DFT results

AgPaCl6 [C2/m]; r2SCAN+rVV10; energy above hull (E_hull) 0.0 meV per atom; cohesive energy 4.04 eV/atom; mass per unit volume 4.18 g/cm^3; formation energy per atom including spin-orbit coupling -1.812 eV/atom
rhombohedral CsPaP2 [R-3m]; r2SCAN+rVV10; energy above hull (E_hull) 0.0 meV per atom; cohesive energy 4.71 eV/atom; mass per unit volume 5.78 g/cm^3; formation energy per atom including spin-orbit coupling -1.042 eV/atom